Computed values

Formula, Space group, Functional, Remark, Result
Hf5N2, #15, r²SCAN, -, elastic constant (C46) 1.0 GPa
Ni3Mo2O8(TeO3), #12, r2SCAN+U, -, elastic constant (C46) 3.0 GPa
C10H6I2, #9, r2SCAN+rVV10, -, elastic constant (C44) 12.0 GPa; elastic constant (C55) 8.3 GPa; elastic constant (C66) 3.5 GPa; elastic constant (C15) -5.7 GPa; elastic constant (C25) 4.5 GPa; elastic constant (C35) -1.3 GPa
C8H13ClN4O3, #5, r2SCAN+rVV10, -, elastic constant (C44) 6.7 GPa; elastic constant (C55) 15.2 GPa; elastic constant (C66) 7.6 GPa; elastic constant (C15) 20.5 GPa; elastic constant (C25) 3.4 GPa; elastic constant (C35) 9.1 GPa
Pd3Pt3Ga2, Pmmm, r²SCAN, -, elastic constant (C11) 255 GPa; elastic constant (C12) 178 GPa; elastic constant (C13) 181 GPa; elastic constant (C22) 261 GPa; elastic constant (C23) 184 GPa; elastic constant (C33) 262 GPa
Ti3C2O, C2/m, r²SCAN, -, elastic constant (C11) 477 GPa; elastic constant (C12) 133 GPa; elastic constant (C13) 132 GPa; elastic constant (C22) 490 GPa; elastic constant (C23) 138 GPa; elastic constant (C33) 475 GPa
BaMgP, #129, r2SCAN+rVV10, -, elastic constant (C11) 77.7 GPa; elastic constant (C12) 12.4 GPa; elastic constant (C13) 14.1 GPa; elastic constant (C33) 47.9 GPa; elastic constant (C44) 9.3 GPa; elastic constant (C66) 28.0 GPa
wolframite-type FeVO4, P2/c, r2SCAN+U, elastically unstable, elastic constant (C46) -37.6 GPa
LaPd, #62, r²SCAN, -, elastic constant (C44) 26.4 GPa; elastic constant (C55) 16.8 GPa; elastic constant (C66) 18.3 GPa
Sm3MnGaS7, #173, r²SCAN, -, elastic constant (C11) 112 GPa; elastic constant (C12) 35.3 GPa; elastic constant (C13) 47.3 GPa; elastic constant (C33) 84.5 GPa; elastic constant (C44) 41.0 GPa
Bi4SnS7, #164, r2SCAN+rVV10, -, elastic constant (C11) 95.2 GPa; elastic constant (C12) 28.1 GPa; elastic constant (C13) 21.2 GPa; elastic constant (C33) 39.5 GPa; elastic constant (C44) 19.6 GPa; elastic constant (C14) 9.9 GPa
TcAl4, #8, r²SCAN, -, elastic constant (C44) 82.1 GPa; elastic constant (C55) 71.4 GPa; elastic constant (C66) 77.1 GPa; elastic constant (C15) 19.7 GPa; elastic constant (C25) -11.5 GPa; elastic constant (C35) 24.0 GPa
Ti3IrN, Cmcm, r²SCAN, -, elastic constant (C11) 413 GPa; elastic constant (C12) 141 GPa; elastic constant (C13) 103 GPa; elastic constant (C22) 336 GPa; elastic constant (C23) 169 GPa; elastic constant (C33) 379 GPa
LiBC2O4F2·2H2O, P21/c, r2SCAN+rVV10, -, elastic constant (C11) 39.6 GPa; elastic constant (C12) 25.7 GPa; elastic constant (C13) 9.0 GPa; elastic constant (C22) 35.4 GPa; elastic constant (C23) 10.6 GPa; elastic constant (C33) 28.7 GPa
CsW3Br3Cl4, #163, r2SCAN+U+rVV10, -, elastic constant (C11) 26.3 GPa; elastic constant (C12) 10.3 GPa; elastic constant (C13) 10.5 GPa; elastic constant (C33) 20.5 GPa; elastic constant (C44) 8.3 GPa; elastic constant (C15) 4.4 GPa
Sc5SbS4, Immm, r²SCAN, -, elastic constant (C11) 166 GPa; elastic constant (C12) 30.9 GPa; elastic constant (C13) 88.9 GPa; elastic constant (C22) 215 GPa; elastic constant (C23) 30.6 GPa; elastic constant (C33) 170 GPa
Ba7Sc(BO3)6, #148, r²SCAN, -, elastic constant (C11) 87.9 GPa; elastic constant (C12) 33.6 GPa; elastic constant (C13) 50.8 GPa; elastic constant (C33) 127 GPa; elastic constant (C44) 28.6 GPa; elastic constant (C14) -4.2 GPa
AgAsOS, #4, r²SCAN, -, elastic constant (C11) 49.8 GPa; elastic constant (C12) 23.2 GPa; elastic constant (C13) 18.4 GPa; elastic constant (C22) 57.1 GPa; elastic constant (C23) 12.1 GPa; elastic constant (C33) 31.2 GPa
NiRu3As6P2, #10, r²SCAN, -, elastic constant (C46) 3.4 GPa
HfTi2Ni3PdAs4, #6, r²SCAN, -, elastic constant (C44) 74.5 GPa; elastic constant (C55) 58.5 GPa; elastic constant (C66) 70.3 GPa; elastic constant (C15) 2.0 GPa; elastic constant (C25) 3.7 GPa; elastic constant (C35) 4.4 GPa
MnN2S2, #2, r2SCAN+rVV10, -, elastic constant (C45) 1.0 GPa; elastic constant (C46) -1.0 GPa; elastic constant (C56) 1.0 GPa
NH4V(HPO3)2, #36, r2SCAN+U+rVV10, -, elastic constant (C44) 15.9 GPa; elastic constant (C55) 15.4 GPa; elastic constant (C66) 53.4 GPa
Sr2ScInSe5, #36, r2SCAN+rVV10, -, elastic constant (C44) 24.8 GPa; elastic constant (C55) 30.5 GPa; elastic constant (C66) 25.9 GPa
Y3Sc4S8, #12, r²SCAN, -, elastic constant (C11) 211 GPa; elastic constant (C12) 29.3 GPa; elastic constant (C13) 26.9 GPa; elastic constant (C22) 211 GPa; elastic constant (C23) 26.0 GPa; elastic constant (C33) 210 GPa
LaRu2B2, Fddd, r²SCAN, -, elastic constant (C11) 234 GPa; elastic constant (C12) 144 GPa; elastic constant (C13) 157 GPa; elastic constant (C22) 303 GPa; elastic constant (C23) 101 GPa; elastic constant (C33) 255 GPa
Na5H29I2O24, #2, r2SCAN+rVV10, -, elastic constant (C44) 7.4 GPa; elastic constant (C55) 11.4 GPa; elastic constant (C66) 10.3 GPa; elastic constant (C14) 0.2 GPa; elastic constant (C15) -2.0 GPa; elastic constant (C16) 4.4 GPa
TbPo, #225, r2SCAN+rVV10, -, elastic constant (C11) 160 GPa; elastic constant (C12) 13.5 GPa; elastic constant (C44) 1.9 GPa
Y5Sb3, #193, r2SCAN+rVV10, -, elastic constant (C11) 141 GPa; elastic constant (C12) 56.0 GPa; elastic constant (C13) 32.9 GPa; elastic constant (C33) 125 GPa; elastic constant (C44) 39.3 GPa
C14H10Cl4, #4, r2SCAN+rVV10, -, elastic constant (C44) 5.4 GPa; elastic constant (C55) 3.3 GPa; elastic constant (C66) 7.8 GPa; elastic constant (C15) -0.3 GPa; elastic constant (C25) 0.4 GPa; elastic constant (C35) -2.9 GPa
Mg14GaSb, #38, r²SCAN, -, elastic constant (C11) 76.8 GPa; elastic constant (C12) 23.5 GPa; elastic constant (C13) 27.0 GPa; elastic constant (C22) 74.0 GPa; elastic constant (C23) 27.9 GPa; elastic constant (C33) 70.5 GPa
C9H19NO7, P1, r2SCAN+rVV10, -, elastic constant (C24) -4.4 GPa; elastic constant (C25) -0.1 GPa; elastic constant (C26) 11.4 GPa; elastic constant (C34) 1.1 GPa; elastic constant (C35) -1.7 GPa; elastic constant (C36) -0.5 GPa
RhAuIn4, #123, r²SCAN, -, elastic constant (C11) 127 GPa; elastic constant (C12) 73.2 GPa; elastic constant (C13) 73.4 GPa; elastic constant (C33) 120 GPa; elastic constant (C44) 30.2 GPa; elastic constant (C66) 26.8 GPa